{"compound": "Nb3W", "space_group": "Fm-3m", "method": "PET-OMAD-S (machine-learned potential)", "direction-averaged CLTE at room temperature [10⁻⁶/K]": 7.298, "Gruneisen gamma at room temperature": 1.659, "isobaric heat capacity at room temperature [J/(mol K)]": 96.48, "entropy S at T = 298.15 K [J/(mol K)]": 143.44}
{"compound": "Na", "space_group": "Im-3m", "measured": "linear thermal expansion coefficient = 71 10⁻⁶/K (253 to 373 K), Grüneisen parameter = 1.25 (298 K, from thermal expansion data), heat capacity = 6.7 cal/(mol K) (298 K), standard entropy = 51.2 J/(mol K) (298 K)", "method": "DFT-PBEsol", "remark": "doubtful", "direction-averaged CLTE at room temperature [10⁻⁶/K]": 64.54, "Gruneisen gamma at room temperature": 1.319, "isobaric heat capacity at room temperature [J/(mol K)]": 26.78, "entropy S at T = 298.15 K [J/(mol K)]": 49.13}
{"compound": "Y3AgIr2", "space_group": "P-3m1", "method": "DFT-PBEsol", "direction-averaged CLTE at room temperature [10⁻⁶/K]": 10.08, "Gruneisen gamma at room temperature": 1.801, "isobaric heat capacity at room temperature [J/(mol K)]": 149.58, "entropy S at T = 298.15 K [J/(mol K)]": 255.24}
{"compound": "fcc Cu", "measured": "linear thermal expansion coefficient = 16.8 10⁻⁶/K (hard drawn), Grüneisen parameter = 2.04 (thermodynamic identity), heat capacity = 24.5 J/(mol K) (solid), standard entropy = 33.2 J/(mol K) (298 K)", "method": "DFT-PBE", "direction-averaged CLTE at room temperature [10⁻⁶/K]": 16.35, "Gruneisen gamma at room temperature": 2.062, "isobaric heat capacity at room temperature [J/(mol K)]": 24.60, "entropy S at T = 298.15 K [J/(mol K)]": 33.23}